Calculated properties

Compound & Space group & Theory & Result \\
\hline
YNiSb2 & P4/nmm & r2SCAN+U & volume of the unit cell (Z = 2) 178.2 Å³; volume per atom 22.27 Å³ \\
Cu$_{2}$ZnGeTe$_{2}$S$_{2}$ & C2 & r2SCAN+rVV10 & cell volume (16 atoms) 355.2 Å³ \\
intermetallic Hf$_{3}$Fe$_{2}$Cu & P4/mmm & GGA-PBEsol & unit-cell volume 92.28 Å³; number of atoms in the cell 6 \\
monoclinic HfO2 & P21/c & SevenNet-l3i5 (machine-learned potential) & unit cell volume (Z = 4) 140.3 Å³; volume per atom 11.69 Å³ \\
intermetallic YAg$_{2}$ & I4/mmm & vdW-DF3-opt2 & volume of the unit cell 125.9 Å³; number of formula units Z 2 \\
BiBr & C2/m & rev-vdW-DF2 & unit cell volume (16 atoms) 559.7 Å³ \\
Ba2NdCu2NbO8 & #123 & r²SCAN & volume of the unit cell (14 atoms) 188.0 Å³ \\
Ge$_{3}$Si & P6$_{3}$mc & PET-OMat-S (machine-learned potential) & cell volume 183.0 Å³; number of formula units Z 2; volume per atom 22.87 Å³ \\
intermetallic BaCaCu$_{2}$Zn$_{2}$ & P-3m1 & DFT-LDA & cell volume V 127.2 Å³; number of formula units Z 1; volume per atom 21.21 Å³ \\
tetragonal YNbO4 & I41/a & HSE & cell volume (Z = 4) 295.4 Å³; volume per atom 12.31 Å³ \\
LiScZrCoCu$_{2}$Al$_{3}$ & Pm & r2SCAN+rVV10 & volume of the unit cell (9 atoms) 140.3 Å³; volume per atom 15.59 Å³ \\
Ge$_{5}$CSi$_{10}$ & P1 & GFN1-xTB (tight binding) & unit-cell volume (Z = 1) 342.8 Å³; volume per atom 21.42 Å³ \\